Simulation summary

Compound, Symmetry, System, Theory, Result
ClCs2, #164, spin-orbit: if heavy, r²SCAN, "minimum eigenvalue of the electron-phonon resistivity tensor ρ_e-ph at 300 K 7.40 μΩ cm; resistivity anisotropy ρ_max/ρ_min 132.77; r2SCAN Ziman electron-phonon resistivity at 77 K, SOC-corrected where applicable 2.55 μΩ cm; temperature coefficient of the phonon-limited resistivity at 300 K (r2SCAN, with any spin-orbit correction) 0.339 % per K; Drude relaxation time at 300 K (r2SCAN, with any spin-orbit correction) 112.3 fs; plasma frequency (r2SCAN, with any SOC correction) 1.99 eV"
TbNi2Al3, P6/mmm, -, r²SCAN, minimum eigenvalue of the electron-phonon resistivity tensor ρ_e-ph at 300 K 9.11 μΩ cm; resistivity anisotropy ρ_max/ρ_min 2.43; Ziman resistivity ρ_e-ph at T = 77 K (r²SCAN) 2.04 μΩ cm; r2SCAN phonon-limited TCR at 300 K 0.378 % per K; Drude relaxation time at 300 K (r2SCAN) 21.9 fs; intraband plasma energy at the r2SCAN level 3.86 eV
BaYCu10, Pmmm, -, r²SCAN, minimum eigenvalue of the electron-phonon resistivity tensor ρ_e-ph at 300 K 10.69 μΩ cm
CsIn2SbAs, Pmmn, -, GGA-PBEsol, minimum eigenvalue of the electron-phonon resistivity tensor ρ_e-ph at 300 K 20.23 μΩ cm; resistivity anisotropy ρ_max/ρ_min 57.35; phonon-limited electrical resistivity at 77 K from the Ziman formula 9.25 μΩ cm; phonon-limited temperature coefficient of resistivity α (300 K) 0.340 % per K; Drude relaxation time at 300 K 9.4 fs; plasma frequency (PBEsol) 3.56 eV
N3NiSc4, #63, -, r²SCAN, minimum eigenvalue of the electron-phonon resistivity tensor ρ_e-ph at 300 K 15.67 μΩ cm
Ca2Pd2Sn, #15, -, r²SCAN, minimum eigenvalue of the electron-phonon resistivity tensor ρ_e-ph at 300 K 23.91 μΩ cm